Simulation summary

When C12H10CuIN4 in P-1 is calculated with r²SCAN+rVV10, the distance to the convex hull is 216 meV/atom, the cohesive energy Ec is 5.02 eV/atom, the D_calc is 2.13 g/cm^3 and the formation enthalpy with spin-orbit coupling is 0.001 eV/atom.
When Ca₄SiN₄ in P1̄ is calculated with DFT (r2SCAN), the distance to the convex hull is 20 meV/atom, the cohesive energy Ec is 4.81 eV/atom and the D_calc is 3.12 g/cm^3.
When Tl₃Pb₂SbS₆ in C2/m is calculated with r²SCAN+rVV10, the distance to the convex hull is 32 meV/atom, the cohesive energy Ec is 3.33 eV/atom, the D_calc is 7.07 g/cm^3 and the formation enthalpy with spin-orbit coupling is -0.372 eV/atom.
We ran r²SCAN+rVV10 on K₈O₃I₂ in C2/m and found that its distance to the convex hull is 68 meV/atom, its cohesive energy Ec is 2.77 eV/atom, its D_calc is 2.33 g/cm^3 and its formation enthalpy with spin-orbit coupling is -1.316 eV/atom.
When C₉H₉BrO₃ in P2₁ is calculated with r²SCAN+rVV10, the distance to the convex hull is 218 meV/atom, the cohesive energy Ec is 4.87 eV/atom and the D_calc is 1.82 g/cm^3.
When BiHg₄S₂Cl₅ in P2₁ is calculated with r²SCAN+rVV10, the distance to the convex hull is 0.0 meV/atom, the cohesive energy Ec is 2.27 eV/atom, the D_calc is 6.18 g/cm^3 and the formation enthalpy with spin-orbit coupling is -0.718 eV/atom.
When CsBePuSe₃ in P2₁/m is calculated with r²SCAN+rVV10, the distance to the convex hull is 52 meV/atom, the cohesive energy Ec is 4.23 eV/atom, the D_calc is 5.60 g/cm^3 and the formation enthalpy with spin-orbit coupling is -1.469 eV/atom.
When K₂AgMgBr₅ in Cmc2₁ is calculated with r²SCAN+rVV10, the distance to the convex hull is 31 meV/atom, the cohesive energy Ec is 3.11 eV/atom and the D_calc is 3.88 g/cm^3.